{"formula": "B4AsN3", "sg": "P-43m", "xc": "GGA-PBE", "remark": "doubtful: it includes the strain energy of another functional's geometry", "energy of mixing from BN and BAs in the F-43m structure [meV/atom]": 666.4}